DFT results

HfZn2O4 in C2/m; B3LYP; total spin moment: 0.00 μB/formula unit
Al3GaCoGd in Pmma; PBE+U (remark: another spin order may be lower); M_tot per f.u.: 7.12 Bohr magnetons
BeMgH4 in I-4; HSE06; total magnetic moment: 0.00 μB/formula unit
GdI2Cl in C2/m; r²SCAN+rVV10; net moment per formula unit: 0.00 μB
Mo3NiSe8 in R-3; PBEsol+SOC (remark: doubtful; another spin order may be lower); total magnetization: 3.85 μB per formula unit
Ta2Zn2NiO8 in C2/c; r2SCAN; total magnetic moment: 2.00 μB/formula unit
niobium dioxide bromide in P21/m; r²SCAN+rVV10; net moment: 0.00 μB/formula unit
triuranium silicide in I4/mmm; PBEsol; total spin moment: 0.00 μB/formula unit
Ti6ThN2 in P21212; r2SCAN; magnetic moment: 0.00 μB/formula unit
dhcp iron monohydride in P63/mmc; HISS (remark: doubtful: the run may have ended in a false, metastable or unconverged electronic or spin state); magnetic moment: 2.87 μB per formula unit
Si7C in P-43m; HSE06; magnetic moment per formula unit: 0.00 μB
Fe4Nb4TaAs4 in I4/m; r2SCAN; magnetic moment per formula unit: 0.00 μB
rutile VO2 in P42/mnm; PW91; net moment per formula unit: 0.99 μB
AlZn3Zr2 in P63/mmc; r2SCAN; magnetic moment: 0.00 μB/formula unit
NiNbSi2 in P4/nmm; r2SCAN (remark: the magnetic order is undecided); magnetic moment: 0.00 μB per formula unit
Y3CoNi2 in P4/mmm; optB86b-vdW; magnetic moment: 0.49 μB per formula unit
Ba3Fe8Ge3As5 in Amm2; r2SCAN; M_tot per f.u.: 0.00 Bohr magnetons
La2CaSb2 in P4/mbm; r2SCAN; magnetic moment per formula unit: 0.00 μB
Pb3NiZr5 in P63/mcm; r2SCAN; total spin moment: 0.00 μB/formula unit
V2Li5Si2O10 in Pmm2; r²SCAN+U; total magnetic moment: 0.00 μB per formula unit
Bi5HfLa3 in P63/mcm; r²SCAN+rVV10; magnetic moment per formula unit: 0.00 μB
SiC3 in P42/nmc; r2SCAN; magnetic moment: 0.00 μB/formula unit
Ta5Se8 in P63/mmc; r²SCAN+rVV10; total spin moment: 1.31 μB per formula unit
AcLaC4 in C2/m; r2SCAN; total spin moment: 0.00 μB/formula unit